Computed values

## Sc5HfZn6 (Cmmm)
r2SCAN results
site moments (Hf): 0.26 μB

## ErPO4 (No. 141), calcium atom occupying an erbium lattice site, in the growth environment that most promotes this defect
r2SCAN with HSE06 band edges results
remark: further charges may be stable
formation energy with Fermi level at valence band top (charge 0): 1.67 eV
formation energy with Fermi level at valence band top (charge -1): 2.87 eV